Computed values

Zr2VSe6 [C2/m] by HSE03 (remark: another spin order may be lower) => magnetic moment per formula unit 1.44 μB